First-principles data

## Ta5Fe6GeSb4 in I-4, #82, double counting: fixed, bands: r2scan, kelvin: 600
r²SCAN+DMFT at 600 K with a fixed double counting, paramagnetic, with an assumed rate for phonons results
DMFT resistivity at 600 K: 3003 μΩ-cm

## TbTa4Fe10Al5 in I4/mmm, #139, double counting: fixed, bands: r2scan, kelvin: 600
r²SCAN+DMFT at 600 K with a fixed double counting, paramagnetic, with an assumed rate for phonons results
remark: with mostly assumed scattering
DMFT resistivity at 600 K: 208 μΩ-cm
Seebeck coefficient S of the paramagnetic phase at T = 600 K from DMFT: 23 μV/K